Mg2InC (space group P21/m, No. 11) by DFT (r2SCAN) => volume of the unit cell 1286 Å³, number of formula units Z 16
FeIr3 (space group Fmmm) by DFT (r2SCAN) (remark: doubtful) => unit cell volume 220.6 Å³, number of atoms in the cell 16
VMoO5 (space group Pnma, No. 62) by DFT (r2SCAN) => unit cell volume 372.4 Å³, number of atoms in the cell 28
Ir3Co5 (space group Pmm2) by DFT (PBEsol) => cell volume 94.26 Å³, number of atoms in the cell 8
HfTiSe2Te2 (space group Pm) by rev-vdW-DF2 => cell volume V (6 atoms) 155.5 Å³
B3C2N2F3 (space group Amm2, No. 38) by r2SCAN+rVV10 => unit cell volume 189.2 Å³, number of formula units Z 2, volume per atom 9.460 Å³
V2CrC3 (space group P63/mmc, No. 194) by DFT (PBE) => unit cell volume 106.3 Å³, number of atoms in the cell 12, volume per atom 8.860 Å³
ordered Ta2In0.5Ga0.5 (space group C2/m, No. 12) by DFT (r2SCAN) => conventional cell volume (12 atoms) 216.7 Å³, volume per atom 18.06 Å³
hcp Ir by SevenNet-l3i5 (machine-learned potential) => unit cell volume 29.10 Å³, number of atoms in the cell 2, volume per atom 14.55 Å³
Al3N2P (space group P3m1, No. 156) by DFT (PBEsol) => unit cell volume (Z = 2) 157.8 Å³
HfTi2SiO8 (space group Imm2, No. 44) by DFT (r2SCAN) => unit cell volume (24 atoms) 245.9 Å³
GaCl3 (space group C2/m, No. 12) by optB86b-vdW => cell volume 459.8 Å³, number of atoms in the cell 16
gamma′-Pt3Al by PET-OMat-S (machine-learned potential) => volume of the unit cell 60.14 Å³, number of atoms in the cell 4, volume per atom 15.04 Å³
ZrRhPtAu (space group Pmmm) by DFT (PBEsol) => cell volume V (4 atoms) 64.18 Å³
Co4Ti3Fe (space group Im-3m, No. 229) by SevenNet-l3i5 (machine-learned potential) => cell volume V (Z = 2) 199.7 Å³
Nb3CN2 (space group Amm2, No. 38) by DFT-LDA => conventional cell volume 136.5 Å³, number of atoms in the cell 12
FeGaO3 (space group P63/mmc, No. 194) by CHGNet 0.3.0 (machine-learned potential) (remark: not the ground state) => volume of the conventional unit cell (10 atoms) 107.9 Å³
InGa2As3 (space group Cmc21) by DFT (PBEsol) => volume of the conventional unit cell (Z = 4) 585.2 Å³
HfZrGe2O8 (space group I-4m2) by DFT (PBEsol) => unit-cell volume (24 atoms) 279.9 Å³
PtCuSbS2 (space group Cmc21, No. 36) by DFT (PBEsol) => unit cell volume (20 atoms) 373.6 Å³, volume per atom 18.68 Å³
Ba2Pt2Ga2SnPbGe2 (space group C2, No. 5) by DFT (r2SCAN) => cell volume (20 atoms) 478.8 Å³
WZrGe2Si2 (space group Amm2, No. 38) by DFT (PBE) => conventional cell volume (Z = 4) 381.1 Å³, volume per atom 15.88 Å³
Zr2S3Se (space group P3m1) by rev-vdW-DF2 => unit cell volume (6 atoms) 140.6 Å³, volume per atom 23.43 Å³
AlVN2 (space group P63/mmc, No. 194) by DFT (r2SCAN) => cell volume 66.32 Å³, number of atoms in the cell 8
Pb3Zr2TiO9 (space group P3m1, No. 156) by DFT (PBEsol) => unit cell volume (15 atoms) 205.6 Å³
K3Cl2Br (space group P-3m1) by SevenNet-0+D3(BJ) (machine-learned potential) => conventional cell volume (Z = 1) 192.5 Å³
La3SiCl3 (space group Pm-3m, No. 221) by r2SCAN+rVV10 => cell volume V 208.4 Å³, number of atoms in the cell 7
W3SSe5 (space group P3m1, No. 156) by DFT-LDA => volume of the conventional unit cell (9 atoms) 172.6 Å³
InCuGa2O4 (space group P-6m2) by PBE+U => volume of the conventional unit cell (8 atoms) 98.47 Å³, volume per atom 12.31 Å³
ZrPd2O6 (space group P-31m) by MACE-MPA-0+D3(BJ) (machine-learned potential) => cell volume V 104.7 Å³, number of atoms in the cell 9, volume per atom 11.63 Å³
Co3CdN (space group Pm-3m) by PET-OMat-S (machine-learned potential) => unit cell volume 57.12 Å³, number of atoms in the cell 5
MgCdHg4Se2Te4 (space group C2) by hybrid DFT (HSE06) => cell volume V (Z = 2) 777.2 Å³, volume per atom 32.38 Å³